Simulation summary

MoNCl3 (space group I4/m) was studied in DFT-PBE, where its cell volume V (40 atoms) equals 1344 Å³.
trigonal Nb4C3S2 (space group No. 164) was studied in vdW-DF3-opt2, where its cell volume V equals 121.7 Å³, its number of formula units Z equals 1 and its volume per atom equals 13.52 Å³.
monoclinic zinc cadmium mercury sulfide (ZnCd4HgS6) (space group No. 6) was studied in DFT-PBEsol, where its unit cell volume (Z = 1) equals 286.8 Å³ and its volume per atom equals 23.90 Å³.
Within PET-MAD-S 1.6 (machine-learned potential), orthorhombic metallic silver (space group No. 63) is found to have a volume of the conventional unit cell of 69.88 Å³, a number of atoms in the cell of 4 and a volume per atom of 17.47 Å³.
hexagonal zirconium tantalum boride (ZrTaB4) (space group No. 191) was studied in DFT-r2SCAN, where its conventional cell volume (6 atoms) equals 57.90 Å³.
Within SevenNet-l3i5 (machine-learned potential), rhombohedral Ir3Zn4 intermetallic (space group No. 166) is found to have a unit cell volume (hexagonal axes, Z = 3) of 323.9 Å³.
cubic titanium tantalum nitride (Ti13Ta3N16) (space group No. 221) was studied in DFT-r2SCAN, where its unit cell volume equals 622.7 Å³ and its number of atoms in the cell equals 64.
NpAm6O12 (space group R-3) was studied in r2SCAN+U, where its conventional cell volume (hexagonal axes) equals 859.6 Å³ and its number of atoms in the cell equals 57.
orthorhombic Li2(N2H4)(BH4)2 (space group No. 19) was studied in r2SCAN+rVV10, where its volume of the unit cell (72 atoms) equals 568.1 Å³.
Within DFT-r2SCAN, hexagonal Mg3Ga2Al4 intermetallic (space group No. 189) is found to have a conventional cell volume of 166.8 Å³, a number of atoms in the cell of 9 and a volume per atom of 18.53 Å³.
hexagonal Nb3CoAl3Ga2 intermetallic (space group No. 189) was studied in HSE12 (remark: doubtful: the cell isn't fully relaxed), where its unit cell volume equals 138.3 Å³, its number of atoms in the cell equals 9 and its volume per atom equals 15.37 Å³.
trigonal ordered Rb1.5Na0.5SeO3 (space group No. 164) was studied in DFT-r2SCAN, where its volume of the unit cell equals 232.1 Å³ and its number of atoms in the cell equals 12.
Within DFT-PBEsol, monoclinic calcium manganese chloride (CaMnCl5) (space group No. 15) is found to have a unit cell volume of 702.6 Å³ and a number of atoms in the cell of 28.
Within DFT-r2SCAN, monoclinic Al3BS6 (space group No. 7) is found to have a cell volume V of 403.4 Å³, a number of atoms in the cell of 20 and a volume per atom of 20.17 Å³.
Within PET-OMAD-S (machine-learned potential), rhombohedral lanthanum gold aluminum germanide (La2AuAl6Ge4) (space group No. 166) is found to have a cell volume (hexagonal axes, Z = 3) of 819.9 Å³.
orthorhombic uranium tantalum nitride (UTaN3) (space group No. 62) was studied in DFT-r2SCAN, where its unit cell volume equals 245.2 Å³, its number of atoms in the cell equals 20 and its volume per atom equals 12.26 Å³.